DFT results

[HSE06 + spin-orbit coupling] Li₅TaO₅ in C2/m, no. 12, electron carriers: maximum S²σ/τ at 300 K = 19 ×10¹⁰ W/(m K² s), maximum S²σ/τ at 600 K = 36 ×10¹⁰ W/(m K² s), maximum S²σ/τ at 900 K = 55 ×10¹⁰ W/(m K² s)
[r²SCAN] Mn2FeZn in P4mm: hyperbolic bandwidth = 0.00 eV, average interband dielectric loss factor ε″ over the 800–2500 nm band = 54